Ba2Hf7O16 (R-3, rhombohedral) by DFT (r2SCAN) → magnetic moment 0.00 μB per formula unit
Sc2SbO2 (I4/mmm, tetragonal) by DFT (r2SCAN) → magnetic moment 0.00 μB per formula unit
YAu2Sn (Fm-3m) by DFT (r2SCAN) → magnetic moment 0.00 μB per formula unit
Mg5Re2N8 (Pm) by DFT (r2SCAN) → magnetic moment 0.00 μB per formula unit
YCrO4 (yttrium chromate(V)) (I41/a, tetragonal) by DFT (r2SCAN) (remark: the magnetic order is undecided) → magnetic moment 1.00 μB per formula unit
NaBaSb (P-62m, hexagonal) by DFT (r2SCAN) → magnetic moment 0.00 μB per formula unit
Sr3NiFe2O6 (P4/mmm) by DFT (PBE) (remark: another spin order may be lower) → magnetic moment 7.16 μB per formula unit
KNbB2O6 (Pmn21, orthorhombic) by hybrid DFT (HSE06) → magnetic moment 0.00 μB per formula unit
Ca2AlNbO6 (I4/m, tetragonal) by r²SCANh → magnetic moment 0.00 μB per formula unit
ZrCo3P2 (C2/m, monoclinic) by DFT (r2SCAN) → magnetic moment 0.80 μB per formula unit
Ca4Sn3S5 (I4/mmm, tetragonal) by r²SCAN+rVV10 → magnetic moment 0.00 μB per formula unit
rutile iridium dioxide by revPBE+D3 → magnetic moment 0.00 μB per formula unit
KLiY2O4 (P2/m, monoclinic) by DFT (r2SCAN) → magnetic moment 0.00 μB per formula unit
V4AlC3 MAX phase by DFT (r2SCAN) → magnetic moment 0.00 μB per formula unit
HBO2 (Pna21) by r²SCAN+rVV10 → magnetic moment 0.00 μB per formula unit
Co2HfGe (Pnma) by DFT (r2SCAN) → magnetic moment 0.00 μB per formula unit
EuCdPb (P63mc, hexagonal) by DFT (PBEsol) → magnetic moment 7.01 μB per formula unit
NiI2 (nickel diiodide) (C2/m, monoclinic) by rVV10 → magnetic moment 0.00 μB per formula unit
Hf5CoSi4 (P4/mnc, tetragonal) by DFT (r2SCAN) → magnetic moment 2.06 μB per formula unit
Li3TcO5 (C2/m, monoclinic) by r²SCAN+rVV10 → magnetic moment 0.00 μB per formula unit
Nb2MoCo (P4/mmm, tetragonal) by r²SCAN+rVV10 → magnetic moment 1.34 μB per formula unit
Fe3GaO4F4 (P1) by r²SCAN+U → magnetic moment 0.00 μB per formula unit
ThPt15In2Sn2 (P4/mmm, tetragonal) by DFT (r2SCAN) → magnetic moment 0.00 μB per formula unit
MgCoGa (I4mm, tetragonal) by PBEsol+SOC → magnetic moment 0.45 μB per formula unit